Simulation summary

Formula & Space group & Method & Energy above hull [meV/atom] & Cohesive energy [eV/atom] & States at Fermi level [per eV per atom] & Unenhanced Sommerfeld coefficient [mJ/(mol K²)] & Density [g/cm³] & Formation energy with spin-orbit coupling [eV/atom] \\
\hline
HfZn2Ga5 & C2/m & DFT-r2SCAN & 72 & 3.08 & 0.30 & 5.68 & 8.17 & -0.138 \\